Calculated properties

- cadmium beryllium telluride CdBeTe2 (space group No. 26), (110) facet, outermost layer CdBeTe, subsurface Te: r²SCAN+rVV10 mean in-plane tensile surface stress 0.3 N/m
- CrPSeS3 (space group No. 12): r²SCAN+rVV10 specific heat capacity at constant volume cV (T = 298 K) 0.498 J/g·K
- zirconium hafnium titanium germanide Zr4Hf3TiGe4 (space group No. 121), on the lattice of Zr4TiNb3Ge4: PBEsol (remark: without LO-TO splitting) top zone-centre optical mode 293 cm^-1
- ZnGa2GeN4 (space group No. 121): r2SCAN main Raman peak position 593 cm^-1, percentage contribution of the strongest mode to the total integrated Raman intensity 51, Raman efficiency of the strongest peak 140 ×10⁻⁹ per cm per sr, Raman scattering efficiency dS/dΩ summed over all modes 280 ×10⁻⁹ per cm per sr, orientationally averaged clamped-ion permittivity 5.56
- TiTaNiAl5 intermetallic (space group No. 123): r2SCAN volume per atom 15 Å^3/atom
- Na2CrOCl5 (space group Cm): PBEsol E_form -1.4 eV per atom
- magnesium gallium rhodium oxide MgGaRhO4 (space group No. 74): r2SCAN rms displacement u_rms of Mg along [100] at T = 298 K 0.064 Å, square root of the b-axis mean-square displacement of Mg at 298 K 0.068 Å, rms displacement of Mg along c at 298 K 0.070 Å, rms displacement u_rms of Ga along [100] at T = 298 K 0.060 Å, square root of the b-axis mean-square displacement of Ga at 298 K 0.058 Å, rms displacement of Ga along c at 298 K 0.060 Å
- MgFePt6 intermetallic (space group No. 123): r2SCAN σ_abs/V for a small spherical nanoparticle in water at λ = 400–700 nm 11 μm²/μm³, σ_abs/V for a small spherical nanoparticle in water at λ = 700–1350 nm 3.1 μm²/μm³
- cesium iron selenide CsFe2Se3 (space group No. 63), (130) facet, outermost layer Se, subsurface Se: r²SCAN+rVV10 Δz of surface Se (positive away from the slab center) -0.08 Å
- Li2HgGeS2Se2 (space group No. 5): r2SCAN unit-cell edge length a 12.60 Å, unit cell dimension b 5.694 Å, c-axis lattice parameter 5.684 Å, mass per unit volume 4.622 g/cm³, mean nearest-neighbour (NN) spacing 2.353 Å, conventional-cell β 116.2 °
- DyYCu2O2Se2 (space group No. 99): r2SCAN conduction-band density-of-states effective mass 0.28 m0, effective density of states in the conduction band at 300 K 3.7e+18 cm⁻³, E_CB2 − E_CB1 0.55 eV, hole mass 0.85 m0, hole DOS effective mass 2.5 m0, effective density of states at the valence band edge at 300 K 1e+20 cm⁻³
- V4WMn5 intermetallic (space group No. 123): r2SCAN W local moment -0.58 μB
- magnesium hafnium oxide MgHf2O5 (space group No. 63), (110) facet, outermost layer 2 O, subsurface O: r2SCAN Δz of surface O (positive away from the slab center) -0.08 Å
- lead titanium oxide PbTi3O7 (space group No. 11), Pb_Ti, site 2e at 0.55 0.25 0.9, in the growth that favours it most: r²SCAN with HSE06 band edges (remark: further charges may be stable) E_f(q = 0, EF = E_VBM) 1.79 eV, E_f(q = -1, EF = E_VBM) 4.22 eV, E_f(q = -2, EF = E_VBM) 6.24 eV
- Zr4RuCu intermetallic (space group No. 65): r2SCAN reflectivity at 450 nm 56 %, reflectivity at 550 nm 59 %, reflectivity at 633 nm 59 %, reflectivity at 650 nm 59 %
- TaxW1−xB (x = 0.233) (space group No. 63), random mixed crystal: r2SCAN ΔE_mix -7.2 meV/atom, interaction parameter Ω -0.081 eV per shared site, mass per unit volume 15.29 g/cm³, unit-cell volume increase over the Vegard value -0.1 %
- chalcopyrite magnesium germanium arsenide, temperature: 900, carriers: electrons, doping: 19: r2SCAN Fröhlich scattering fraction for electrons in the impurity-free crystal at 900 K 82 %, inverse electron lifetime due to polar phonons in the impurity-free crystal at 900 K 66.9 per ps, n-type electrical conductivity from AMSET at a carrier density of 10¹⁹ cm⁻³ and T = 900 K 51 S/cm, conduction-band deformation potential 3.1 eV, high-frequency dielectric constant used as input to AMSET 9.9
- lanthanum yttrium carbide LaY2C6 (space group No. 12): r2SCAN La 5d projected DOS at the Fermi level (states/eV per La atom) 0.52, La 4f projected DOS at the Fermi level (states/eV per La atom) 0.13, Y 4d projected DOS at the Fermi level (states/eV per Y atom) 0.41, C 2p projected DOS at the Fermi level (states/eV per C atom) 0.15
- Cs2RbPuBr6 (space group P21/c): r²SCAN+U Pu local moment 4.81 μB
- SnB4S7 (space group No. 31): r2SCAN Pugh's ductility index (B/G) 1.11, longitudinal elastic wave velocity (vl) 6.30 km s⁻¹, transverse elastic wave velocity vt 4.03 km s⁻¹, average sound velocity 4.43 km s⁻¹, Debye temperature 520 K, κ_min 1.2 W/m-K
- SrHg2O2Cl2 (space group No. 14): an optimally tuned hybrid (PBE-based) tuned amount of Fock exchange in the short range 19.0 %, Wannier function spread (tuning orbital) 2.05 Å²
- neodymium rhenium germanide NdRe2Ge2 (space group No. 74): r2SCAN volume per atom 19 Å^3/atom
- GeAsSe (space group No. 12), ultrathin sheet, 1 layer: HSE06+D3 theoretical smallest direct gap 1.600 eV
- potassium thallium beryllium fluoride KTlBeF6 (space group No. 11): HSE06 theoretical energy band gap 5.4 eV